HfO2 (space group Pca21), interstitial Ni, in the growth that favours it most / r²SCAN with HSE06 band edges (remark: further charges may be stable) / formation energy with the Fermi level at midgap 3.20 eV
TiPb2S3Se3 (space group P3m1) / r²SCAN+SOC / calculated VBM–CBM gap 0.0 eV
K2NaCa2TiSi7O20H (space group P-1) / r²SCAN / elastic tensor component C44 28.8 GPa / elastic tensor component C55 36.8 GPa / elastic tensor component C66 38.2 GPa / elastic tensor component C14 -7.1 GPa / elastic tensor component C15 5.6 GPa / elastic tensor component C16 -1.9 GPa
AmCeCl6 (space group P-6) / r²SCAN+U / E_form -2.5 eV/atom
Ir2NiHf (space group P4/mmm) / r²SCAN / average volume per atom 15 Å3/atom
vertical palladium diselenide/zirconium nitride iodide heterostructure of monolayers / HSE06 with r²SCAN's spin-orbit shift / calculated Eg(ZrNI) 1.17 eV / calculated Eg(PdSe2) 2.25 eV
Zn3Au8Ag2 (space group Cmmm) / r²SCAN / CIELAB lightness L* 90 / a* coordinate in CIELAB color space 0.00 / b* 11 / CIELAB chroma C* 11
Ni2BaS4 (space group P21/m), T = 300 K / r²SCAN / median heat-carrier speed in the most thermally conductive direction 1.6 km/s / median relaxation time of heat-carrying phonons along the highest-κ direction 12 ps
Pt6MgLi (space group Fm-3m), (211) slab / r²SCAN / specific surface energy 1.8 J m-2
CoAcKO4 (space group P21/m) / r²SCAN+U / highest spin moment in any atom-centred sphere 2.95 μB
C2H2N6O4 (space group P21/c), P = 2 GPa / rVV10 (remark: doubtful: two programs disagree under rVV10) / hole effective mass (harmonic mean over directions) 5.211 m_0
RhPt3O5 (space group Pmm2) / r²SCAN / largest atomic magnetic moment 0.64 μB / μ0M 0.00 T / magnitude of the spin polarization at the Fermi level 0.00 % / magnetic energy difference ΔE = E_other − EFM (lowest-energy other order) -12 meV per magnetic atom